DFT results

compound & symmetry & system & method & remark & net spin moment [μ_B/atom] \\
\hline
Ta2Pt2C & P-3m1, #164 & - & DFT (r2SCAN) & - & 0.00 \\
Cu2InF6 & Pnnm, #58 & - & r2SCAN+U & - & 0.11 \\
Tl2BaRuF8 & P2/m & - & DFT (r2SCAN) & - & 0.00 \\
KNaRuO4 & P21/m, #11 & - & DFT (r2SCAN) & - & 0.00 \\
Bi2Sn2S5 & P-3m1, #164 & - & r2SCAN+rVV10 & - & 0.00 \\
KNp2Se6 & Immm, #71 & - & DFT-LDA & - & 0.69 \\
Fe5Co2Pt & F222 & on the lattice of Fe5Co2Ni & DFT (r2SCAN) & - & 2.19 \\
ScMg2Co & P4mm, #99 & - & DFT (r2SCAN) & - & 0.14 \\
NiReF6 & R-3, #148 & - & r2SCAN+U & - & 0.12 \\
Hf6Ni7Ga16 & Fm-3m, #225 & - & DFT (r2SCAN) & - & 0.00 \\
Sc2HfGeSe6 & C2/m, #12 & - & DFT (r2SCAN) & - & 0.00 \\
manganese disulfide (MnS2) & P42/mnm, #136 & - & DFT-LDA & - & 0.00 \\
Rb2LiPuBr5 & Cmc21, #36 & - & r2SCAN+U & - & 0.67 \\
(10-10) Ba2NiF6 surface & P-3m1, #164 & 9.9 Å thin film & SOGGA & - & 0.22 \\
Eu2AsBr & R-3m, #166 & - & r2SCAN+rVV10 & - & 3.50 \\
Y5Ni2Ag & I4/mcm, #140 & - & DFT (r2SCAN) & - & 0.00 \\
Fe2CoRh & Fm-3m, #225 & - & DFT (r2SCAN) & - & 2.31 \\
CoPtF6 & R-3, #148 & - & DFT (PBEsol) & - & 0.38 \\
Y5N3F4 & C2/m, #12 & - & r2SCAN+D4 & the magnetic order is undecided & 0.00 \\
Ti5B2Sb & I4/mcm, #140 & - & DFT (r2SCAN) & - & 0.30 \\
Cr7Ir & I4/mmm, #139 & - & PBEsol+SOC & doubtful & 0.30 \\
ScAl3O6 & Pca21, #29 & - & DFT (r2SCAN) & - & 0.00 \\
KNaWCl6 & P-31c, #163 & - & r2SCAN+U+rVV10 & - & 0.22 \\
Mg5Ni2RuO8 & I4/mmm & - & DFT (r2SCAN) & - & 0.00 \\